[PET-OMat-S (machine-learned potential)] Ba4GeBr10 [I4/m] (remark: without LO-TO splitting): highest-frequency Γ mode without LO–TO splitting = 121 cm-1